[DFT (r2SCAN)] monoclinic ordered Mg0.25Zn0.75S [No. 6] (remark: signs depend on the cell's orientation): piezoelectric coefficient d31 = 0.1 pC/N, piezoelectric coefficient d32 = 1.1 pC/N, piezoelectric coefficient d33 = -1.2 pC/N, piezoelectric coefficient d35 = 5.7 pC/N
[MS0] tetragonal intermetallic Ta2WNi [No. 123]: density of states within about 0.2 eV of the Fermi energy = 0.874 states/eV per atom, average Fermi velocity = 3.393 10⁵ m/s